Calculated properties

- R-3m KPrO2(0001) on P-3m1 ZrS2(0001): r2SCAN+rVV10 work of interfacial separation 0.46 J/m², shortest distance across the interface 3.31 Å, interface dipole barrier -3.48 eV
- monoclinic TaAs<sub>2</sub> (20-1)/orthorhombic Nb<sub>2</sub>B<sub>3</sub> (010) interface: r2SCAN+rVV10 work of interfacial separation 3.46 J/m², shortest distance across the interface 2.52 Å, ΔΦ (film relative to the substrate) 0.98 eV
- Nb(110) on Al-ended Ti3AlC2(0001) (312 MAX structure): r2SCAN+rVV10 work of separation (WoS) 3.89 J/m², work of adhesion W<sub>ad</sub> (at most 2γ_metal) 3.89 J/m², contact angle 55.2 °, interfacial spacing d 2.27 Å
- monoclinic HgCdO<sub>2</sub> (11-1)/monoclinic InTaO<sub>4</sub> (11-1) interface: r2SCAN+rVV10 work of interfacial separation 1.51 J/m², shortest distance across the interface 2.09 Å, interface dipole barrier -1.52 eV
- rhombohedral ScBO<sub>3</sub> (10-14)/tetragonal MgF<sub>2</sub> (100) interface: r2SCAN+rVV10 work of interfacial separation 1.02 J/m², shortest distance across the interface 2.02 Å, interface dipole barrier -0.03 eV
- perovskite Ti<sub>3</sub>AlC (111)/rhombohedral Bi<sub>2</sub>GeTe<sub>4</sub> (0001) interface: r2SCAN+rVV10 (remark: this method failed a lab check: work of separation) work of interfacial separation 2.04 J/m²
- monoclinic Nb<sub>2</sub>O<sub>5</sub> (100)/orthorhombic TlF (100) interface: r2SCAN+rVV10 work of interfacial separation 0.685 J/m², shortest distance across the interface 2.10 Å, interface dipole barrier 1.86 eV
- rhombohedral SrSn<sub>2</sub>As<sub>2</sub> (0001)/cubic ZnS (110) interface: r2SCAN+rVV10 (remark: this method failed a lab check: work of separation) work of interfacial separation 0.37 J/m²
- hexagonal TaSi<sub>2</sub> (10-10)/rhombohedral Bi (01-12) interface: r2SCAN+rVV10 work of interfacial separation 1.64 J/m², shortest distance across the interface 2.75 Å, ΔΦ (film relative to the substrate) -0.17 eV
- Fm-3m LiI(111) on Cmc21 Ag5SbS4(110): r2SCAN+rVV10 work of interfacial separation 0.75 J/m², shortest distance across the interface 2.50 Å, interface dipole barrier 0.13 eV
- Pd(111) on Ti-ended Ti2AlN(0001) (211 MAX structure): r2SCAN+rVV10 (remark: this method failed its lab check) work of separation (WoS) 5.72 J/m², work of adhesion W<sub>ad</sub> (at most 2γ_metal) 3.78 J/m², contact angle 0 °
- tetragonal Sr<sub>3</sub>Ti<sub>2</sub>O<sub>7</sub> (001)/cubic SrS (100) interface: r2SCAN+rVV10 work of interfacial separation 0.461 J/m², shortest distance across the interface 2.50 Å, interface dipole barrier -0.424 eV
- interface between Pt (111) and rock salt-type KCl (110): r2SCAN+rVV10 (remark: this method failed a lab check: a work of adhesion's change between two substrates) work of separation (WoS) 0.570 J/m², work of adhesion W<sub>ad</sub> (at most 2γ_metal) 0.572 J/m², contact angle 137 °
- R32 Ni3S2(01-12) on Fm-3m ZrC(100): r2SCAN+rVV10 work of interfacial separation 2.94 J/m², shortest distance across the interface 1.83 Å, ΔΦ (film relative to the substrate) 0.85 eV
- δ-Ni<sub>2</sub>Si (100)/cubic Y<sub>2</sub>Ti<sub>2</sub>O<sub>7</sub> (100) interface: r2SCAN+rVV10 (remark: this method failed a lab check: work of separation) work of interfacial separation 1.43 J/m²
- hexagonal ZnS (10-10) [4H polytype]/trigonal SnS<sub>2</sub> (0001) interface: r2SCAN+rVV10 work of interfacial separation 0.294 J/m², shortest distance across the interface 2.53 Å, interface dipole barrier 0.529 eV
- orthorhombic PtGe (011)/hexagonal BeO (10-10) interface: r2SCAN+rVV10 (remark: this method failed a lab check: work of separation) work of interfacial separation 0.547 J/m²
- orthorhombic FeSe<sub>2</sub> (101)/cubic RbMnF<sub>3</sub> (100) interface: r2SCAN+rVV10 work of interfacial separation 0.655 J/m², shortest distance across the interface 2.65 Å, interface dipole barrier -0.221 eV
- cubic LaPt<sub>2</sub> (111)/1T-PtTe<sub>2</sub> (0001) interface: r2SCAN+rVV10 work of interfacial separation 1.64 J/m², shortest distance across the interface 2.49 Å, ΔΦ (film relative to the substrate) -0.48 eV
- trigonal HfTe<sub>2</sub> (0001)/fluorite-type PrH<sub>2</sub> (111) interface: r2SCAN+rVV10 work of interfacial separation 1.54 J/m², shortest distance across the interface 3.18 Å, ΔΦ (film relative to the substrate) 1.94 eV
- cubic ScS (100)/tetragonal ZrS (001) interface: r2SCAN+rVV10 work of interfacial separation 1.17 J/m², shortest distance across the interface 2.67 Å, ΔΦ (film relative to the substrate) -0.444 eV
- R-3m TlBiS2(10-14) on F-43m GaAs(110), fit 3: r2SCAN+rVV10 work of interfacial separation 0.734 J/m², shortest distance across the interface 2.36 Å, interface dipole barrier -0.981 eV
- fcc Al (111)/orthorhombic ZrSi (111) interface, coincidence cell 4: r2SCAN+rVV10 work of interfacial separation 2.17 J/m², shortest distance across the interface 2.49 Å, ΔΦ (film relative to the substrate) -0.0835 eV
- Ia-3 Y2O3(110) on F-43m SiC(110): r2SCAN+rVV10 work of interfacial separation 1.99 J/m², shortest distance across the interface 1.69 Å, interface dipole barrier -2.94 eV
- tetragonal AlInP<sub>2</sub> (100) [zincblende (110)]/tetragonal Ba<sub>2</sub>ZnN<sub>2</sub> (001) interface: r2SCAN+rVV10 work of interfacial separation 0.687 J/m², shortest distance across the interface 2.15 Å, interface dipole barrier 2.69 eV
- Pnnm FeAs2(010) on R-3c Ga2O3(0001): r2SCAN+rVV10 work of interfacial separation 0.587 J/m², shortest distance across the interface 2.52 Å, interface dipole barrier -0.644 eV
- interface between Rh (001) and Al<sub>2</sub>O<sub>3</sub> (0001) (corundum type): r2SCAN+rVV10 (remark: this method failed a lab check: a work of adhesion's change between two substrates) work of separation (WoS) 1.41 J/m², work of adhesion W<sub>ad</sub> (at most 2γ_metal) 1.41 J/m², contact angle 123 °
- rock-salt MgO (100)/cubic HfO<sub>2</sub> (111) interface: r2SCAN+rVV10 work of interfacial separation 1.11 J/m², shortest distance across the interface 2.01 Å, interface dipole barrier -1.15 eV
- bcc K (110)/perovskite GdGaO<sub>3</sub> (100) interface: r2SCAN+rVV10 (remark: this method failed a lab check: work of separation) work of interfacial separation 0.723 J/m²
- tetragonal FePd (001)/cubic LaS (100) interface: r2SCAN+rVV10 work of interfacial separation 2.10 J/m², shortest distance across the interface 2.68 Å, ΔΦ (film relative to the substrate) 2.71 eV
- P-6m2 WN(10-10) on Fm-3m Li2Te(110), fit 3: r2SCAN+rVV10 (remark: this method failed a lab check: work of separation) work of interfacial separation 0.437 J/m²
- fcc Pt (111)/monoclinic MoO<sub>2</sub> (10-1) interface: r2SCAN+rVV10 work of interfacial separation 2.02 J/m², shortest distance across the interface 2.01 Å, ΔΦ (film relative to the substrate) 1.03 eV